r²SCAN gives Na2MgCdF6 (P21/c) a mean Bader basin volume (Na) of 8.3 Å³, a mean Bader basin volume (Mg) of 4.4 Å³, a mean Bader basin volume (Cd) of 14.1 Å³ and a mean Bader basin volume (F) of 14.9 Å³.
r2SCAN+U predicts that O₉P₃V (P2₁2₁2₁) has a mean Bader basin volume (V) of 8.0 Å³, a mean Bader basin volume (P) of 2.8 Å³ and a mean Bader basin volume (O) of 15.2 Å³.
r2SCAN+rVV10 predicts that Ag₅MnTe₆ (C2/m) has a mean Bader basin volume (Ag) of 19.5 Å³, a mean Bader basin volume (Mn) of 13.0 Å³ and a mean Bader basin volume (Te) of 30.1 Å³.
r²SCAN gives Zr4Au3In (P4/mmm) a mean Bader basin volume (Zr) of 15.7 Å³, a mean Bader basin volume (Au) of 25.2 Å³ and a mean Bader basin volume (In) of 23.1 Å³.
r²SCAN predicts that BaGeMg₂Si (I4mm) has a mean Bader basin volume (Ba) of 27.7 Å³, a mean Bader basin volume (Mg) of 7.6 Å³, a mean Bader basin volume (Ge) of 39.3 Å³ and a mean Bader basin volume (Si) of 39.1 Å³.
r²SCAN gives HfPt₉Y₂ (P4/mmm) a mean Bader basin volume (Y) of 12.2 Å³, a mean Bader basin volume (Hf) of 11.3 Å³ and a mean Bader basin volume (Pt) of 18.5 Å³.
r2SCAN+U predicts that O₆PaTaV (P3̄1c) has a mean Bader basin volume (Pa) of 15.8 Å³, a mean Bader basin volume (Ta) of 9.1 Å³, a mean Bader basin volume (V) of 11.3 Å³ and a mean Bader basin volume (O) of 13.2 Å³.
r²SCAN predicts that Sr8MgIn2 (Immm) has a mean Bader basin volume (Sr) of 29.6 Å³, a mean Bader basin volume (Mg) of 73.6 Å³ and a mean Bader basin volume (In) of 75.0 Å³.
r²SCAN predicts that La2Pt3Sb (Fmmm) has a mean Bader basin volume (La) of 21.4 Å³, a mean Bader basin volume (Pt) of 25.6 Å³ and a mean Bader basin volume (Sb) of 26.3 Å³.
r2SCAN+rVV10 gives Ag₂Br₄Rb (P4₂/mmc) a mean Bader basin volume (Rb) of 27.5 Å³, a mean Bader basin volume (Ag) of 24.9 Å³ and a mean Bader basin volume (Br) of 38.7 Å³.
r²SCAN predicts that Fe₄Ti₃Zr (P4/mmm) has a mean Bader basin volume (Zr) of 13.8 Å³, a mean Bader basin volume (Ti) of 10.6 Å³ and a mean Bader basin volume (Fe) of 17.4 Å³.
r²SCAN gives Li2SiSe3 (Cmc21) a mean Bader basin volume (Li) of 3.9 Å³, a mean Bader basin volume (Si) of 8.6 Å³ and a mean Bader basin volume (Se) of 40.6 Å³.
r²SCAN predicts that Rh₃Y₄Zr (I4/mcm) has a mean Bader basin volume (Y) of 16.8 Å³, a mean Bader basin volume (Zr) of 17.9 Å³ and a mean Bader basin volume (Rh) of 31.4 Å³.
r²SCAN gives Ga₆Pd₄Sr (P6̄m2) a mean Bader basin volume (Sr) of 18.2 Å³, a mean Bader basin volume (Pd) of 20.0 Å³ and a mean Bader basin volume (Ga) of 15.5 Å³.
r²SCAN predicts that Au₆SnZn₅ (P2/m) has a mean Bader basin volume (Au) of 20.5 Å³, a mean Bader basin volume (Zn) of 11.8 Å³ and a mean Bader basin volume (Sn) of 18.1 Å³.
r²SCAN predicts that Mg₂SrZn (Cmcm) has a mean Bader basin volume (Sr) of 23.1 Å³, a mean Bader basin volume (Mg) of 18.2 Å³ and a mean Bader basin volume (Zn) of 47.6 Å³.
r²SCAN gives AlCaPd₂ (P6₃/mmc) a mean Bader basin volume (Ca) of 13.8 Å³, a mean Bader basin volume (Pd) of 26.6 Å³ and a mean Bader basin volume (Al) of 10.9 Å³.
r²SCAN predicts that Cu₄Mg₃Y₂ (C2/m) has a mean Bader basin volume (Y) of 17.8 Å³, a mean Bader basin volume (Mg) of 8.1 Å³ and a mean Bader basin volume (Cu) of 28.1 Å³.
r2SCAN+rVV10 predicts that Br₅MgRbSr (C2/c) has a mean Bader basin volume (Rb) of 30.5 Å³, a mean Bader basin volume (Sr) of 19.5 Å³, a mean Bader basin volume (Mg) of 6.5 Å³ and a mean Bader basin volume (Br) of 46.7 Å³.
r²SCAN gives AlLa₂Sn₈ (P4/mmm) a mean Bader basin volume (La) of 23.3 Å³, a mean Bader basin volume (Al) of 14.0 Å³ and a mean Bader basin volume (Sn) of 30.0 Å³.
r²SCAN gives O₄SnZr (Cmmm) a mean Bader basin volume (Zr) of 10.1 Å³, a mean Bader basin volume (Sn) of 10.1 Å³ and a mean Bader basin volume (O) of 13.8 Å³.
r²SCAN gives MgInCr4Se8 (F-43m) a mean Bader basin volume (Mg) of 7.0 Å³, a mean Bader basin volume (In) of 22.2 Å³, a mean Bader basin volume (Cr) of 11.2 Å³ and a mean Bader basin volume (Se) of 30.3 Å³.
r²SCAN gives GePdZr (Pnma) a mean Bader basin volume (Zr) of 14.4 Å³, a mean Bader basin volume (Pd) of 18.6 Å³ and a mean Bader basin volume (Ge) of 18.4 Å³.
r²SCAN gives GaO₂Pd (R3̄m) a mean Bader basin volume (Pd) of 17.0 Å³, a mean Bader basin volume (Ga) of 6.8 Å³ and a mean Bader basin volume (O) of 10.7 Å³.
r²SCAN predicts that Li3NpS4 (P2/c) has a mean Bader basin volume (Li) of 3.8 Å³, a mean Bader basin volume (Np) of 17.7 Å³ and a mean Bader basin volume (S) of 30.5 Å³.
r²SCAN predicts that K₃O₈PbTl₃ (R3̄m) has a mean Bader basin volume (K) of 19.0 Å³, a mean Bader basin volume (Tl) of 16.6 Å³, a mean Bader basin volume (Pb) of 14.2 Å³ and a mean Bader basin volume (O) of 15.4 Å³.
r²SCAN predicts that C₄Mn₁₆Si (C2/m) has a mean Bader basin volume (Mn) of 11.4 Å³, a mean Bader basin volume (Si) of 15.5 Å³ and a mean Bader basin volume (C) of 10.1 Å³.
r²SCAN predicts that Sr6Ta2O11 (P1) has a mean Bader basin volume (Sr) of 16.9 Å³, a mean Bader basin volume (Ta) of 9.8 Å³ and a mean Bader basin volume (O) of 15.6 Å³.
r2SCAN+rVV10 predicts that C₂₂H₁₂S₄ (C2/c) has a mean Bader basin volume (C) of 11.0 Å³, a mean Bader basin volume (H) of 6.9 Å³ and a mean Bader basin volume (S) of 23.9 Å³.
r2SCAN+rVV10 predicts that C₁₆H₁₀HgN₄O₂ (P1̄) has a mean Bader basin volume (Hg) of 23.0 Å³, a mean Bader basin volume (C) of 9.3 Å³, a mean Bader basin volume (O) of 17.3 Å³, a mean Bader basin volume (N) of 13.8 Å³ and a mean Bader basin volume (H) of 6.7 Å³.
r²SCAN gives Fe₃Si₅Sm₂ (P4/mnc) a mean Bader basin volume (Sm) of 17.0 Å³, a mean Bader basin volume (Fe) of 12.9 Å³ and a mean Bader basin volume (Si) of 15.9 Å³.
r2SCAN+rVV10 gives C₁₅H₁₂O₂ (P2₁) a mean Bader basin volume (C) of 10.1 Å³, a mean Bader basin volume (H) of 6.4 Å³ and a mean Bader basin volume (O) of 16.3 Å³.